Simulation summary

Formula; Symmetry; Functional; Result
rhombohedral Ti3IrSe8; R-3m; r2SCAN+rVV10; "orbital-resolved DOS at EF for Ti 3d (eV⁻¹ per Ti atom) 0.36; orbital-resolved DOS at EF for Ir 5d (eV⁻¹ per Ir atom) 0.65; orbital-resolved DOS at EF for Se 4p (eV⁻¹ per Se atom) 0.32"
SnSb; Cmcm; r2SCAN+rVV10; "orbital-resolved DOS at EF for Sn 5s (eV⁻¹ per Sn atom) 0.080; orbital-resolved DOS at EF for Sn 5p (eV⁻¹ per Sn atom) 0.24; orbital-resolved DOS at EF for Sb 5s (eV⁻¹ per Sb atom) 0.037; orbital-resolved DOS at EF for Sb 5p (eV⁻¹ per Sb atom) 0.33"
cubic Zr6PdGa; Pm-3; DFT (r2SCAN); "orbital-resolved DOS at EF for Zr 4d (eV⁻¹ per Zr atom) 1.29; orbital-resolved DOS at EF for Pd 4d (eV⁻¹ per Pd atom) 0.19; orbital-resolved DOS at EF for Ga 4s (eV⁻¹ per Ga atom) 0.038; orbital-resolved DOS at EF for Ga 4p (eV⁻¹ per Ga atom) 0.18"
tetragonal La5CTe4; I4; r2SCAN+rVV10; "orbital-resolved DOS at EF for La 5d (eV⁻¹ per La atom) 0.97; orbital-resolved DOS at EF for La 4f (eV⁻¹ per La atom) 0.13; orbital-resolved DOS at EF for C 2p (eV⁻¹ per C atom) 0.11; orbital-resolved DOS at EF for Te 5s (eV⁻¹ per Te atom) 0.008; orbital-resolved DOS at EF for Te 5p (eV⁻¹ per Te atom) 0.076"